Computed values

TaIrSi in F-43m; GGA-PBEsol; Poisson's ratio from the Hill-averaged bulk and shear moduli 0.328; longitudinal acoustic velocity (polycrystalline average) 5.169 km/s; isotropic aggregate VS 2.616 km/s; θD from the mean sound velocity 339.1 K
Co-Pt compound CoPt in P4/nmm; DFT-LDA; Poisson's ratio from the Hill-averaged bulk and shear moduli 0.311; longitudinal acoustic velocity (polycrystalline average) 5.097 km/s; isotropic aggregate VS 2.668 km/s; θD from the mean sound velocity 382.2 K
strontium gold antimonide Sr2AuSb in Fm-3m; GGA-PBEsol; Poisson's ratio from the Hill-averaged bulk and shear moduli 0.252; longitudinal acoustic velocity (polycrystalline average) 3.320 km/s; isotropic aggregate VS 1.911 km/s; θD from the mean sound velocity 204.8 K
Mg-Ti-Ir-Al compound MgTiIrAl in F-43m; GGA-PBEsol; Poisson's ratio from the Hill-averaged bulk and shear moduli 0.293; longitudinal acoustic velocity (polycrystalline average) 5.668 km/s; isotropic aggregate VS 3.069 km/s; θD from the mean sound velocity 414.8 K
rock-salt TaC in Fm-3m; rev-vdW-DF2; Poisson's ratio from the Hill-averaged bulk and shear moduli 0.220; longitudinal acoustic velocity (polycrystalline average) 6.644 km/s; isotropic aggregate VS 3.979 km/s; θD from the mean sound velocity 589.4 K [experiment: Poisson's ratio 0.24 (298 K), Debye temperature 489 K (calorimetric, computed per mole of metal atoms only, low-temperature specific heat)]
B1 CsI; PET-OMAD-S (machine-learned potential); Poisson's ratio from the Hill-averaged bulk and shear moduli 0.320; longitudinal acoustic velocity (polycrystalline average) 1.914 km/s; isotropic aggregate VS 0.985 km/s; θD from the mean sound velocity 86.06 K [experiment: CsI (CsCl type, Pm-3m): longitudinal speed of sound 2.225 km/s (286 K, Hill average from single-crystal constants, ultrasonic pulse), transverse speed of sound 1.276 km/s (286 K, Hill average from single-crystal constants, ultrasonic pulse); CsI (Pm-3m): Poisson's ratio 0.255 (298 K, adiabatic, Hill average of single-crystal elastic constants, ultrasonic), Debye temperature 102 K]
V-Rh compound VRh7 in Fm-3m; GGA-PBEsol; Poisson's ratio from the Hill-averaged bulk and shear moduli 0.246; longitudinal acoustic velocity (polycrystalline average) 6.646 km/s; isotropic aggregate VS 3.855 km/s; θD from the mean sound velocity 536.6 K